Simulation summary

B6BaO (P4/mmm), (113) face / DFT (r2SCAN) / surface energy 1.82 J/m2
Sr16Bi8Sc6InRhO48 (P-1), (001) surface / DFT (r2SCAN) (remark: may be polar) / surface energy 1.18 J/m2
GeNb3 (P42/n), (130) face / DFT (r2SCAN) / surface energy 2.20 J/m2
Al2Ru5Ta2Ti (P4/mmm), (110) face, 8.7-Å-thick slab / DFT (r2SCAN) / surface energy 2.58 J/m2
BaInO6Te (P312), (11-20) face, 10.9-Å-thick slab / DFT (LDA) (remark: doubtful: it includes the strain energy of another functional's geometry) / surface energy 1.10 J/m2
CrB-type VB (Cmcm), (010) surface / DFT (r2SCAN) / surface energy 4.06 J/m2
Al3Sc2Zn (P63/mmc), (10-10) face, 4.6-Å-thick slab / r²SCAN+rVV10 / surface energy 1.54 J/m2
Al2N3Ti5 (R-3m), (01-12) face / DFT (r2SCAN) / surface energy 1.81 J/m2